Simulation summary

r2SCAN + spin-orbit coupling gives Ba3Rh(CN)3 (space group P6_3/m) (remark: The undoped crystal's own electrons and holes change the coefficient by 10 μV/K or more up to 10¹⁹ per cm³ at 600 K and up to 10²⁰ at 900 K, and the second set's often at heavier doping and lower temperature too. Those values, of which some even have their sign reversed, hang on the gap, and on giving electrons and holes the same relaxation time. r2SCAN usually makes a gap too narrow. HSE06 gives these bands a gap of 0.97 eV) a Seebeck coefficient at zero doping and T = 300 K of -322 μV/K, a Seebeck coefficient at zero doping and T = 600 K of -176 μV/K and a Seebeck coefficient at zero doping and T = 900 K of -134 μV/K.
r2SCAN + spin-orbit coupling predicts that Na2OsO4 (space group P-62m) (remark: The undoped crystal's own electrons and holes change the coefficient by 10 μV/K or more up to 10¹⁹ per cm³ at 600 K and up to 10²⁰ at 900 K, and the second set's often at heavier doping and lower temperature too. Those values hang on the gap, and on giving electrons and holes the same relaxation time. r2SCAN usually makes a gap too narrow. HSE06 gives these bands a gap of 1.79 eV) has a Seebeck coefficient at zero doping and T = 300 K of 895 μV/K, a Seebeck coefficient at zero doping and T = 600 K of 518 μV/K and a Seebeck coefficient at zero doping and T = 900 K of 385 μV/K.
HSE06 + spin-orbit coupling gives CuIn5Se4S4 (space group P-42m) a Seebeck coefficient at zero doping and T = 900 K of -670 μV/K.
r2SCAN + spin-orbit coupling predicts that Ga4SnSb2Se (space group I-42m) (remark: The undoped crystal's own electrons and holes change the coefficient by 10 μV/K or more up to 10¹⁹ per cm³ at 600 K and up to 10¹⁹ at 900 K, and the second set's often at heavier doping and lower temperature too. Those values, of which some even have their sign reversed, hang on the gap, and on giving electrons and holes the same relaxation time. r2SCAN usually makes a gap too narrow. HSE06 gives these bands a gap of 0.59 eV) has a Seebeck tensor component S_aa at 300 K without doping of -337 μV/K, a Seebeck tensor component S_aa at 600 K without doping of -198 μV/K, a Seebeck tensor component S_aa at 900 K without doping of -153 μV/K, an intrinsic S_cc(300 K) of -328 μV/K, an intrinsic S_cc(600 K) of -198 μV/K and an intrinsic S_cc(900 K) of -146 μV/K.
HSE06 + spin-orbit coupling gives SrIr2B2 (space group Fddd) an intrinsic S_cc(300 K) of 36 μV/K, an intrinsic S_cc(600 K) of 71 μV/K and an intrinsic S_cc(900 K) of 94 μV/K.
r2SCAN + spin-orbit coupling gives LiBaGe2 (space group Pnma) (remark: The undoped crystal's own electrons and holes change the coefficient by 10 μV/K or more up to 10²¹ per cm³ at 300 K, up to 10²¹ at 600 K and up to 10²¹ at 900 K, and the second set's often at heavier doping and lower temperature too. Those values hang on the overlap, and on giving electrons and holes the same relaxation time. r2SCAN can close a real gap. HSE06 gives these bands no gap) an intrinsic S_cc(300 K) of -12 μV/K, an intrinsic S_cc(600 K) of -26 μV/K and an intrinsic S_cc(900 K) of -27 μV/K.
r2SCAN + spin-orbit coupling gives Ag3(SeO4)F (space group P-43m) (remark: The undoped crystal's own electrons and holes change the coefficient by 10 μV/K or more up to 10¹⁸ per cm³ at 600 K and up to 10²⁰ at 900 K, and the second set's often at heavier doping and lower temperature too. Those values, of which some even have their sign reversed, hang on the gap, and on giving electrons and holes the same relaxation time. r2SCAN usually makes a gap too narrow. HSE06 gives these bands a gap of 1.97 eV) a Seebeck coefficient at zero doping and T = 600 K of -412 μV/K and a Seebeck coefficient at zero doping and T = 900 K of -292 μV/K.
HSE06 + spin-orbit coupling gives BaGaAsO (space group P6_3mc) a Seebeck coefficient at zero doping and T = 900 K of -642 μV/K.
r2SCAN + spin-orbit coupling gives Bi2SeS2 (space group Immm) (remark: The undoped crystal's own electrons and holes change the coefficient by 10 μV/K or more up to 10¹⁹ per cm³ at 600 K and up to 10²⁰ at 900 K, and the second set's often at heavier doping and lower temperature too. Those values, of which some even have their sign reversed, hang on the gap, and on giving electrons and holes the same relaxation time. r2SCAN usually makes a gap too narrow. HSE06 gives these bands a gap of 0.41 eV) a Seebeck tensor component S_aa at 300 K without doping of -262 μV/K, a Seebeck tensor component S_aa at 600 K without doping of -263 μV/K, a Seebeck tensor component S_aa at 900 K without doping of -217 μV/K, an intrinsic b-axis thermopower at 300 K of 89 μV/K, an intrinsic b-axis thermopower at 600 K of 75 μV/K and an intrinsic b-axis thermopower at 900 K of 41 μV/K.
r2SCAN + spin-orbit coupling gives Ag8Te3Se (space group P1) (remark: The undoped crystal's own electrons and holes change the coefficient by 10 μV/K or more up to 10¹⁹ per cm³ at 600 K and up to 10²⁰ at 900 K, and the second set's often at heavier doping and lower temperature too. Those values, of which some even have their sign reversed, hang on the gap, and on giving electrons and holes the same relaxation time. r2SCAN usually makes a gap too narrow. HSE06 gives these bands a gap of 0.56 eV) a Seebeck coefficient along the maximum-conductivity direction at zero doping and T = 300 K of -456 μV/K, a Seebeck coefficient along the maximum-conductivity direction at zero doping and T = 600 K of -254 μV/K, a Seebeck coefficient along the maximum-conductivity direction at zero doping and T = 900 K of -193 μV/K, a Seebeck coeff. (intrinsic, 2nd most conductive direction, 300 K) of -137 μV/K, a Seebeck coeff. (intrinsic, 2nd most conductive direction, 600 K) of -76 μV/K and a Seebeck coeff. (intrinsic, 2nd most conductive direction, 900 K) of -63 μV/K.
r2SCAN + spin-orbit coupling gives Cu2Ga2Te3Se (space group C2) (remark: The undoped crystal's own electrons and holes change the coefficient by 10 μV/K or more up to 10¹⁹ per cm³ at 900 K, and the second set's often at heavier doping and lower temperature too. Those values hang on the gap, and on giving electrons and holes the same relaxation time. r2SCAN usually makes a gap too narrow. HSE06 gives these bands a gap of 1.19 eV) a S (undoped, third-best conducting axis, 300 K) of -586 μV/K, a S (undoped, third-best conducting axis, 600 K) of -271 μV/K and a S (undoped, third-best conducting axis, 900 K) of -152 μV/K.
r2SCAN + spin-orbit coupling gives K2AgP (space group Cmcm) (remark: The undoped crystal's own electrons and holes change the coefficient by 10 μV/K or more up to 10¹⁸ per cm³ at 900 K, and the second set's often at heavier doping and lower temperature too. Those values hang on the gap, and on giving electrons and holes the same relaxation time. r2SCAN usually makes a gap too narrow. HSE06 gives these bands a gap of 1.83 eV) a Seebeck coefficient at zero doping and T = 900 K of -707 μV/K.
r2SCAN + spin-orbit coupling gives stannite Cu2BeSnS4 (remark: The undoped crystal's own electrons and holes change the coefficient by 10 μV/K or more up to 10¹⁹ per cm³ at 600 K and up to 10²⁰ at 900 K, and the second set's often at heavier doping and lower temperature too. Those values, of which some even have their sign reversed, hang on the gap, and on giving electrons and holes the same relaxation time. r2SCAN usually makes a gap too narrow. HSE06 gives these bands a gap of 1.16 eV) a Seebeck coefficient at zero doping and T = 300 K of -319 μV/K, a Seebeck coefficient at zero doping and T = 600 K of -170 μV/K and a Seebeck coefficient at zero doping and T = 900 K of -129 μV/K.
r2SCAN + spin-orbit coupling predicts that SrCaMgAsP (space group Cmc2_1) has a Seebeck tensor component S_aa at 900 K without doping of -645 μV/K, an intrinsic b-axis thermopower at 900 K of -386 μV/K and an intrinsic S_cc(900 K) of 263 μV/K.
r2SCAN + spin-orbit coupling gives YSc3S6 (space group P21/m) (remark: The undoped crystal's own electrons and holes change the coefficient by 10 μV/K or more up to 10¹⁸ per cm³ at 900 K, and the second set's often at heavier doping and lower temperature too. Those values hang on the gap, and on giving electrons and holes the same relaxation time. r2SCAN usually makes a gap too narrow. HSE06 gives these bands a gap of 1.55 eV) a Seebeck coefficient at zero doping and T = 600 K of 124 μV/K and a Seebeck coefficient at zero doping and T = 900 K of 71 μV/K.
r2SCAN + spin-orbit coupling predicts that Ag4HfTe4 (space group I-42m) has a Seebeck tensor component S_aa at 900 K without doping of 125 μV/K and an intrinsic S_cc(900 K) of -247 μV/K.
r2SCAN + spin-orbit coupling gives Mg2CdZn2Te5 (space group I-4m2) a Seebeck tensor component S_aa at 900 K without doping of -590 μV/K and an intrinsic S_cc(900 K) of -854 μV/K.
r2SCAN + spin-orbit coupling gives HgCdO2 (space group R-3m) (remark: The undoped crystal's own electrons and holes change the coefficient by 10 μV/K or more up to 10¹⁹ per cm³ at 900 K, and the second set's often at heavier doping and lower temperature too. Those values hang on the gap, and on giving electrons and holes the same relaxation time. r2SCAN usually makes a gap too narrow. HSE06 gives these bands a gap of 1.96 eV) a Seebeck coefficient at zero doping and T = 600 K of -389 μV/K and a Seebeck coefficient at zero doping and T = 900 K of -242 μV/K.
HSE06 + spin-orbit coupling predicts that LaAsTe (space group Pnma) has an intrinsic S_cc(300 K) of -475 μV/K, an intrinsic S_cc(600 K) of -197 μV/K and an intrinsic S_cc(900 K) of -89 μV/K.
r2SCAN + spin-orbit coupling predicts that Ag2SnTeS2 (space group Imm2) (remark: The undoped crystal's own electrons and holes change the coefficient by 10 μV/K or more up to 10¹⁹ per cm³ at 600 K and up to 10¹⁹ at 900 K, and the second set's often at heavier doping and lower temperature too. Those values, of which some even have their sign reversed, hang on the gap, and on giving electrons and holes the same relaxation time. r2SCAN usually makes a gap too narrow. HSE06 gives these bands a gap of 0.94 eV) has a Seebeck coefficient at zero doping and T = 300 K of -353 μV/K, a Seebeck coefficient at zero doping and T = 600 K of -187 μV/K and a Seebeck coefficient at zero doping and T = 900 K of -137 μV/K.
r2SCAN + spin-orbit coupling gives Sn2Sb2Te4S (space group P-3m1) (remark: The undoped crystal's own electrons and holes change the coefficient by 10 μV/K or more up to 10¹⁸ per cm³ at 300 K, up to 10¹⁹ at 600 K and up to 10²⁰ at 900 K, and the second set's often at heavier doping and lower temperature too. Those values hang on the gap, and on giving electrons and holes the same relaxation time. r2SCAN usually makes a gap too narrow. HSE06 gives these bands a gap of 0.11 eV) an intrinsic S_cc(600 K) of 204 μV/K.
r2SCAN + spin-orbit coupling gives TeSe2 (space group R-3m) (remark: The undoped crystal's own electrons and holes change the coefficient by 10 μV/K or more up to 10¹⁹ per cm³ at 300 K, up to 10²⁰ at 600 K and up to 10²⁰ at 900 K, and the second set's often at heavier doping and lower temperature too. Those values, of which some even have their sign reversed, hang on the gap, and on giving electrons and holes the same relaxation time. r2SCAN usually makes a gap too narrow. HSE06 gives these bands a gap of 0.21 eV) a Seebeck tensor component S_aa at 300 K without doping of -127 μV/K, a Seebeck tensor component S_aa at 600 K without doping of -58 μV/K, a Seebeck tensor component S_aa at 900 K without doping of -36 μV/K, an intrinsic S_cc(300 K) of -13 μV/K, an intrinsic S_cc(600 K) of 26 μV/K and an intrinsic S_cc(900 K) of 56 μV/K.
r2SCAN + spin-orbit coupling predicts that KMgBi (space group P4/nmm) (remark: The undoped crystal's own electrons and holes change the coefficient by 10 μV/K or more up to 10¹⁸ per cm³ at 600 K and up to 10¹⁹ at 900 K, and the second set's often at heavier doping and lower temperature too. Those values, of which some even have their sign reversed, hang on the gap, and on giving electrons and holes the same relaxation time. r2SCAN usually makes a gap too narrow. HSE06 gives these bands a gap of 0.46 eV) has a Seebeck tensor component S_aa at 600 K without doping of -174 μV/K, a Seebeck tensor component S_aa at 900 K without doping of -127 μV/K and an intrinsic S_cc(900 K) of -345 μV/K.
r2SCAN + spin-orbit coupling predicts that BaSrAuN (space group Cmcm) (remark: The undoped crystal's own electrons and holes change the coefficient by 10 μV/K or more up to 10¹⁹ per cm³ at 300 K, up to 10²⁰ at 600 K and up to 10²¹ at 900 K, and the second set's often at heavier doping and lower temperature too. Those values, of which some even have their sign reversed, hang on the gap, and on giving electrons and holes the same relaxation time. r2SCAN usually makes a gap too narrow) has an intrinsic S_cc(300 K) of 172 μV/K and an intrinsic S_cc(600 K) of 63 μV/K.